tetragonal chromium niobium oxide (CrNbO4) (space group I41md, tetragonal), at 600 kelvin / r²SCAN+U / cubic forces at classical thermal displacements percent of harmonic 20 / four phonon percent of heat carrying phonons scattering 16 / tunnelling percent of conductivity 18